DFT (r2SCAN) run on Zr3Al2O [P4132], Al and Zr on each other's sites, charge: 0 finished: energy cost of swapping two nearby atoms = 2.97 eV
DFT (r2SCAN) run on ThMoB4 [Cmmm], B and Mo on each other's sites, charge: 0 (remark: ends as another defect, in which an exchanged atom lies far from the site that it was given) finished: energy cost of swapping two nearby atoms = 4.13 eV
DFT (r2SCAN) run on marcasite FeTe2 [#58], Fe_Te + Te_Fe antisite pair, charge: 0 finished: energy cost of swapping two nearby atoms = 5.85 eV
DFT (r2SCAN) run on PX-phase PbTiO3, Pb_Ti + Ti_Pb antisite pair, charge: 0 finished: energy cost of swapping two nearby atoms = 1.93 eV